Calculated properties

Task: estimate the r2SCAN and r2SCAN+rVV10 result for Cs2P2S6 [Immm].
Answer: static k value 5.3

Q: What does r2SCAN+U give for bismuth iron chromium oxide (Bi3FeCr2O12) [C2/c]?
A: The convex hull distance ΔE_hull is 0.0 meV per atom, the ρ is 6.75 g/cm³ and the formation enthalpy with spin-orbit coupling is -1.523 eV atom⁻¹.

Task: estimate the r2SCAN+rVV10 result for cesium thallium lead sulfide (CsTlPbS2) [C2/m].
Answer: electron DOS effective mass 0.73 m0, CB effective density of states at room temperature 1.6e+19 cm^-3, energy distance from the lowest conduction band to the next 0.14 eV, effective hole mass 1.4 m0, density of states effective mass of holes 5.1 m0 and effective density of states for holes at room temperature 2.9e+20 cm^-3

Q: What does r2SCAN give for KRhHF6 [P1]?
A: The cell volume per atom is 13.6 Å3/atom.

Q: What does r2SCAN+rVV10 give for GeSiS3 [P21/c] (at T = 300 K)?
A: The median free path of the heat carriers is 35 nm, the median group velocity of heat-carrying phonons is 2.1 km/s and the median τph (heat carriers) is 14 ps.

Task: estimate the PBEsol result for beryllium mercury telluride (Be3HgTe4) [P-43m] (remark: without LO-TO splitting).
Answer: highest-frequency Γ mode without LO–TO splitting 475 cm-1

Q: What does r2SCAN give for Aurivillius-phase Ta2Bi2CaO9 [Cmc21]?
A: The stiffness coefficient c11 is 139 GPa, the stiffness coefficient c12 is 48.3 GPa, the stiffness coefficient c13 is 24.5 GPa, the stiffness coefficient c22 is 208 GPa, the stiffness coefficient c23 is 41.2 GPa and the stiffness coefficient c33 is 187 GPa.

Task: estimate the r2SCAN result for KHgO3C3N3 [Pnma].
Answer: effective mass of holes in the a direction 3.2 m0 and mh* (∥ b) 3.7 m0

Q: What does HSE06 give for KTP-type TlTiO5P (remark: of the electrons alone, at long wavelengths)?
A: The real part of the refractive index is 1.96 and the Δn is 0.0563.

Q: What does r2SCAN with HSE06 band edges give for V_Th in thorium sulfide (Th2S5) [Pbcn] (at the allowed chemical potentials that minimize its formation energy) (remark: further charges may be stable)?
A: The formation energy ΔEf with the Fermi level at the center of the bandgap is 0.49 eV.

Task: estimate the r2SCAN+rVV10 result for cubic TbHg(100) deposited on tetragonal SnO2(100).
Answer: shortest distance across the interface 2.12 angstrom and dipole potential step across the interface -2.26 eV

Q: What does r2SCAN+rVV10 with HSE06 band edges give for F on Te's site in Ba5SnTe6 [C2/m] (site 8j at 0.24 0.34 0.74)?
A: The ZPL for capture of a valence-band hole (initial charge state 0) is 1.95 eV, the reorganization energy for hole capture by the q = 0 defect is 0.86 eV, the mean phonon energy ħω for hole capture at q = 0 is 10 meV, the Huang–Rhys factor S (lower bound, hole capture, q = 0) is 86.1, the crossing-point barrier for nonradiative multiphonon hole capture by the center in charge state 0 is 0.35 eV and the photoluminescence peak energy for radiative recombination of a valence-band hole with the defect in charge state 0 is 1.09 eV.

Q: What does r2SCAN give for manganese vanadium nitride (MnV3N4) [Pm-3m]?
A: The ΔHf is -1.05 eV atom⁻¹.

Task: estimate the HSE06 result for Mo2Ru4AgAl intermetallic [R-3m].
Answer: cell volume per atom 14.2 Å3/atom

Task: estimate the PBEsol result for hafnium cobalt germanide (HfCoGe) [P4/nmm] (remark: without LO-TO splitting).
Answer: highest-frequency Γ mode without LO–TO splitting 297 cm-1

Q: What does HSE06 give for GaCu2BTe4 [I-4]?
A: The calculated smallest valence-to-conduction band separation at the same k-point is 1.91 eV.